{"formula": "CoPa6Cl15", "sg": "Im-3m, No. 229", "xc": "r2SCAN+U+rVV10", "distance between the nearest cobalt and protactinium atoms [Å]": 2.68, "distance between the nearest protactinium and chlorine atoms [Å]": 2.75}